r2SCAN meta-GGA predicts that tetragonal SnTiO<sub>4</sub> (I4<sub>1</sub>md) (remark: without LO-TO splitting) has a maximum zone-center phonon frequency (no LO-TO splitting) of 780 cm⁻¹.
MACE-MPA-0 (machine-learned potential) gives Ba2Pd (I4/mmm) (on the lattice of Sr2Pd) (remark: without LO-TO splitting) a maximum zone-center phonon frequency (no LO-TO splitting) of 109 cm⁻¹.
r2SCAN meta-GGA gives monoclinic Ti<sub>2</sub>HfMg<sub>3</sub>N<sub>6</sub> (C2/m) (remark: has imaginary modes; without LO-TO splitting) a maximum zone-center phonon frequency (no LO-TO splitting) of 707 cm⁻¹.
r2SCAN meta-GGA predicts that monoclinic HgNa<sub>2</sub>SiS<sub>3</sub>Se (Cm) (remark: without LO-TO splitting) has a maximum zone-center phonon frequency (no LO-TO splitting) of 539 cm⁻¹.